{"compound": "triclinic Bi2Pb2AsPO10", "space_group": "No. 1", "method": "DFT-PBEsol", "unit cell volume [Å³]": 249.0, "number of atoms in the cell": 16}
{"compound": "tetragonal Co2Y2O5", "space_group": "No. 84", "method": "DFT (r2SCAN)", "unit cell volume (Z = 2) [Å³]": 206.4, "volume per atom [Å³]": 11.46}
{"compound": "hexagonal Bi3Pt2", "space_group": "No. 194", "method": "DFT (r2SCAN)", "volume of the unit cell [Å³]": 249.8, "number of formula units Z": 2, "volume per atom [Å³]": 24.98}
{"compound": "orthorhombic MoNbN2", "space_group": "No. 25", "method": "SevenNet-0 (machine-learned potential)", "unit cell volume (Z = 1) [Å³]": 42.82}